First-principles data

| Compound | Space group | System | Method | Remark | Result |
|---|---|---|---|---|---|
| Ni₄Hf₃As₄ | I4̄2m | - | r2SCAN shifted to the HSE06 gap | - | refractive index at 589 nm (across c) 4.35; refractive index at 589 nm (along c) 4.22 |
| ReGe₂ | C2/m | - | r2SCAN | - | colour CIELAB (L*) 70; colour CIELAB (a*) 2; colour CIELAB (b*) -3; colour CIELAB (C*) 4 |
| amorphous Hf0.7Ga0.3O1.85 on InGaP2 | - | - | r2SCAN | a learned potential made the glass; this method failed its lab check | insulator density 7.637 g/cm³; insulator's optical permittivity 3.803 |
| La₂CaTe₄ | P2/m | - | r2SCAN+rVV10 | - | bulk modulus 33 GPa |
| Rh₂ScCa | P4/mmm | constrained to the CaYRh₂ lattice | OFR2 | doubtful | density of states within about 0.2 eV of the Fermi level 0.453 states/eV per atom; mean Fermi velocity 5.646 10⁵ m/s |
| amorphous HfO₂–TiO₂–Al₂O₃–SiO₂ (60.3 mol% HfO₂, 25.4 mol% TiO₂, 5.8 mol% Al₂O₃, 8.5 mol% SiO₂) | - | - | r2SCAN+rVV10 | a learned potential made the glass; this method failed its lab check; its conductivities tend to be low | Allen-Feldman thermal conductivity (100 K) 0.375 W/(m K); Allen-Feldman thermal conductivity (150 K) 0.536 W/(m K); Allen-Feldman thermal conductivity (200 K) 0.663 W/(m K); Allen-Feldman thermal conductivity (250 K) 0.758 W/(m K); Allen-Feldman thermal conductivity (400 K) 0.919 W/(m K); Allen-Feldman thermal conductivity (500 K) 0.971 W/(m K) |
| Pb4S2SeTe | Pmm2 | Bi substituting for Te, 1 in 4 | r2SCAN+rVV10+SOC | doubtful: it includes the strain energy of another functional's geometry | substitution energy 1.19 eV |
| RhTeCl | C2/m | - | r2SCAN+rVV10 | - | bulk modulus 36 GPa |
| Ag₃Pt | Pm3̄m | +3% uniaxial deformation along [111], cell otherwise fixed | PBEsol | - | lowest optical phonon at the zone centre (negative if imaginary) 105.9 cm⁻¹ |
| Ga₂ZrMg | P4/mmm | - | r2SCAN | - | formation energy -0.48 eV per atom |
| TaTiO₄ | Cmmm | - | r2SCAN+U | - | mean Bader basin volume (Ti) 8.2 Å³; mean Bader basin volume (Ta) 9.1 Å³; mean Bader basin volume (O) 12.9 Å³ |
| SnCd₂SiAs₄ | I4̄ | - | r2SCAN+SOC | The undoped crystal's own electrons and holes change the coefficient by 10 μV/K or more up to 10¹⁸ per cm³ at 600 K and up to 10¹⁹ at 900 K, and the second set's often at heavier doping and lower temperature too. Those values hang on the gap, and on giving electrons and holes the same relaxation time. r2SCAN usually makes a gap too narrow. HSE06 gives these bands a gap of 0.89 eV | undoped conductivity over relaxation time (a, 300 K) 3.2e-05 ×10¹⁸ per Ω m s; undoped conductivity over relaxation time (a, 600 K) 0.019 ×10¹⁸ per Ω m s; undoped conductivity over relaxation time (a, 900 K) 0.20 ×10¹⁸ per Ω m s; undoped conductivity over relaxation time (c, 300 K) 3.4e-05 ×10¹⁸ per Ω m s; undoped conductivity over relaxation time (c, 600 K) 0.019 ×10¹⁸ per Ω m s; undoped conductivity over relaxation time (c, 900 K) 0.20 ×10¹⁸ per Ω m s |
| VAg₃S₄ | P4̄3m | - | r2SCAN+rVV10 | - | bulk modulus 27 GPa |
| Nb₃CuO₈ | P2₁/c | - | r2SCAN | - | electrons per atom (filled shells, Cu 3d) 9.6; band centre from the valence band top (filled shells, Cu 3d) -0.68 eV; electrons per atom (filled shells, Nb 4d) 2.5; band centre from the valence band top (filled shells, Nb 4d) -6.13 eV; electrons per atom (filled shells, O 2p) 4.9; band centre from the valence band top (filled shells, O 2p) -5.01 eV |
| GaAlPd₂Mg₆ | Pmm2 | - | HSE06 | - | calculated band gap 0.00 eV |
| SnLa₂O₂S₃ | Pnma | hole-type charge carriers | HSE06+SOC | - | Seebeck coefficient at 600 K (doping 1e+18 per cm³) 629 μV/K; Seebeck coefficient at 600 K (doping 1e+19 per cm³) 433 μV/K; Seebeck coefficient at 600 K (doping 1e+20 per cm³) 252 μV/K; Seebeck coefficient at 600 K (doping 1e+21 per cm³) 125 μV/K |
| Cu₂SrBaO₄ | Amm2 | - | r2SCAN shifted to the HSE06 gap | - | refractive index at 589 nm (along a) 3.02; refractive index at 589 nm (along b) 1.86; refractive index at 589 nm (along c) 2.07 |
| Hg₂Cr₂O₈·H₂O | C2/c | - | r2SCAN+rVV10 | - | nearest neighbours (O–H) 0.97 Å; nearest neighbours (Cr–O) 1.60 Å; nearest neighbours (Hg–O) 2.07 Å |
| KZnPO4 | Pna21 | electrons | HSE06+SOC | - | highest power factor over relaxation time (300 K) 2.9 ×10¹⁰ W/(m K² s); highest power factor over relaxation time (600 K) 8.1 ×10¹⁰ W/(m K² s); highest power factor over relaxation time (900 K) 15 ×10¹⁰ W/(m K² s) |
| FeKSiO₄ | P6₃ | - | r2SCAN+U | - | mean Bader basin volume (K) 20.2 Å³; mean Bader basin volume (Fe) 9.8 Å³; mean Bader basin volume (Si) 2.8 Å³; mean Bader basin volume (O) 17.9 Å³ |
| ZnMgSe₂ | Pna2₁ | - | r2SCAN+rVV10 | - | mean phonon frequency (Mg) 252 cm-1; mean phonon frequency (Zn) 145 cm-1; mean phonon frequency (Se) 148 cm-1 |
| Ag₂GeO₃ | Cmc2₁ | - | r2SCAN | - | rms displacement along one axis at 298 K (Ag) 0.164 Å; rms displacement along one axis at 298 K (Ge) 0.095 Å; rms displacement along one axis at 298 K (O) 0.130 Å |
| Hg₂LiCs₃Cl₉ | P3̄m1 | - | r2SCAN+rVV10 | - | nearest neighbours (Li–Cl) 2.54 Å; nearest neighbours (Hg–Cl) 2.56 Å; nearest neighbours (Cs–Cl) 3.63 Å |
| SnTaHfTe₆ | P3m1 | - | r2SCAN+D3(BJ) | - | formation energy -0.47 eV per atom |
| SrBiC₂O₆ | C2/c | - | r2SCAN | - | reflectance (450 nm) 10 %; reflectance (550 nm) 38 %; reflectance (633 nm) 39 %; reflectance (650 nm) 39 % |
| Cr₂GaCsO₈ | P3̄m1 | - | r2SCAN | - | hole mass (in the ab plane) 1.9 m_e |
| BiCaO₃ | P2₁/c | - | r2SCAN+SOC | The undoped crystal's own electrons and holes change the coefficient by 10 μV/K or more up to 10¹⁹ per cm³ at 900 K, and the second set's often at heavier doping and lower temperature too. Those values hang on the gap, and on giving electrons and holes the same relaxation time. r2SCAN usually makes a gap too narrow. HSE06 gives these bands a gap of 1.44 eV | undoped conductivity over relaxation time (600 K) 0.0011 ×10¹⁸ per Ω m s; undoped conductivity over relaxation time (900 K) 0.039 ×10¹⁸ per Ω m s |
| PtWZr₆ | I4/mmm | under an applied pressure of 4.5 GPa | HSE06 | - | calculated band gap 0.00 eV |
| Bi₃Ga₃Au₄ | P3m1 | constrained to the Au₄Ga₃Sb₃ lattice | PBEsol | - | bulk modulus 111 GPa |
| half-Heusler CoHfSb | - | Hᵢ defect, growth conditions giving the lowest defect formation energy | r2SCAN with HSE06 band edges | - | formation energy with Fermi level in mid gap 1.33 eV |
| LaAsSb | P4/nmm | - | PBEsol | - | density 7.055 g/cm³; mean distance to the nearest neighbour 3.010 Å; lattice constant a 4.329 Å; lattice constant c 8.430 Å; mean distance from the La site to its 9 nearest neighbours 3.213 Å |
| Sc5Al | Cmmm | (010) surface, ending in Sc over Sc and ScAl | r2SCAN | - | surface energy 1.29 J/m² |